Computed values

crystal  symmetry  theory  result
B1 P1 S3  R$\bar{3}$, rhombohedral  r²SCANh  unit-cell volume (hexagonal axes, 30 atoms) 607.5 Å³
CHF$_2$KO$_4$S$_2$  P2$_1$/c, monoclinic  r²SCAN+rVV10  unit-cell volume (Z = 4) 594.4 Å³
rock-salt vanadium(III) nitride  -  optPBE-vdW  unit-cell volume (Z = 4) 70.56 Å³; volume per atom 8.819 Å³
Ga1 I1 Mg1 O6  P321, trigonal  r2SCAN  unit-cell volume 289.4 Å³; number of atoms in the cell 27
CuInO$_2$ (copper indium oxide)  P3m1, trigonal  PBEsol  unit-cell volume 54.55 Å³; number of formula units Z 1
LiLuO2  Pnma  r2SCAN  unit-cell volume 188.5 Å³; number of atoms in the cell 16
ScCuTe2  R-3m  vdW-DF  unit-cell volume (hexagonal axes, Z = 3) 317.9 Å³
Cr2 Ge1  P31m, trigonal  r2SCAN  unit-cell volume 131.8 Å³; number of formula units Z 3; volume per atom 14.64 Å³